- elpasolite (NH4)2NaCrF6: r²SCAN+U electron band mass 3.70 m_e
- Al2TeO6 in P-31m: DFT-LDA electron band mass 0.34 m_e
- Be2MgHgSe4 in I-4: r2SCAN meta-GGA electron band mass 0.21 m_e
- C2N4O4S3 in C2/c, -3% (001) biaxial strain, out-of-plane dimension fixed: r²SCAN+rVV10 electron band mass 2.45 m_e
- Na2SiO3 (sodium metasilicate) in Cmc21: r2SCAN meta-GGA electron band mass 0.48 m_e
- LuAuO2 in R-3m: DFT (PBEsol) electron band mass 0.60 m_e
- CsCdSbCl6 in P312: r2SCAN meta-GGA (remark: doubtful) electron band mass 1.34 m_e
- Li2BaSnSTeSe2 in Cm: DFT (PBEsol) electron band mass 0.41 m_e
- RbCsAg3AuSb2 in Cm: N12 electron band mass 0.28 m_e
- Fr4BeBi2 in R-3m: r²SCAN+rVV10 electron band mass 0.21 m_e
- CsSeCN (cesium selenocyanate) in Pnma: r²SCAN+rVV10 electron band mass 0.97 m_e
- MgBiS2Br in C2/m: DFT (PBEsol) electron band mass 0.40 m_e
- Ac(CN2)F in Cmcm: r2SCAN meta-GGA electron band mass 0.83 m_e
- C2H8FN4O4P in Cc, -2.4% uniaxial strain along [001], other dimensions held: HSE06+D3 electron band mass 3.14 m_e
- Cs4CaSn3Cl12 in Im-3m: r²SCAN+rVV10 electron band mass 0.38 m_e
- CsBe4As3 in P4/mmm, ε_[001] = -1.5%, uniaxial: r2SCAN meta-GGA electron band mass 0.35 m_e
- CdHfN2 in I41/amd: DFT-LDA electron band mass 0.23 m_e
- Al7P2As3Sb2 in R3m: MS0 electron band mass 0.34 m_e
- BaZr3O4F6 in Fm-3m: r2SCAN meta-GGA electron band mass 5.60 m_e
- Al5Ga3N8 in C222: DFT (PBEsol) electron band mass 0.33 m_e
- Pb6SSe5 in C2/m: TASK (remark: doubtful) electron band mass 0.19 m_e
- GeH3BrClF in Pnma: DFT-LDA (remark: doubtful: the result may have an error that comes from the set-up or the analysis) electron band mass 2.58 m_e
- Sc2CdO4 in R3m: AM05+U electron band mass 0.46 m_e
- Ra2NiNpO6 in Fm-3m: r²SCAN+U electron band mass 9.00 m_e
- LuScAs2O8 in I-4m2: mBJ electron band mass 0.89 m_e
- P2O5 in P63/mmc: HSE06+D3 electron band mass 0.58 m_e
- Ba2Mn2O5 in Pbam: r²SCAN+U electron band mass 1.50 m_e
- PaTl3Po4 in Cmmm: r²SCAN+rVV10 electron band mass 7.90 m_e
- Sr2CeCrO6 in P21/c: r²SCAN+U electron band mass 13.00 m_e
- NaAcOBr2 in P4/nmm: r²SCAN+rVV10 electron band mass 0.67 m_e
- Na2S2O3 (sodium thiosulphate) in P21/c: r2SCAN meta-GGA electron band mass 3.00 m_e
- Rb2BiNpSe4 in P2/m: r²SCAN+rVV10 electron band mass 0.37 m_e